Simulation summary

PbSn3O8 (Cmmm), (100) surface by band alignment in G0W0 (on r²SCAN's bands) → ionisation energy of the most stable surface (G₀W₀) 9.18 eV, E_vac − E_CBM (G_0W_0) 6.94 eV
thortveitite-type Sc2Ge2O7 (C2/m), (110)-oriented surface by G0W0 from r²SCAN, with the vacuum from r²SCAN → ionisation energy of the most stable surface (G₀W₀) 9.44 eV, G0W0 electron affinity of the most stable surface 2.28 eV
potassium lanthanum titanium oxide (KLaTiO4) (P4/nmm), (001)-oriented surface by band alignment in G0W0 (on r²SCAN's bands) → ionisation energy of the most stable surface (G₀W₀) 5.07 eV, E_vac − E_CBM (G_0W_0) 0.37 eV
monoclinic SrAl2O4, (001)-oriented surface by band alignment in G0W0 (on r²SCAN's bands) (remark: from the mean of two faces 1.4 eV apart; about 0.6 eV more on a face of like energy) → ionisation energy of the most stable surface (G₀W₀) 8.49 eV, G0W0 electron affinity of the most stable surface 1.08 eV